Simulation summary

Formula & Space group & System & Method & Volume [Å^3/atom] \\
\hline
TiAgAl3 & P3m1 & at 20 GPa & PBEsol & 15.3 \\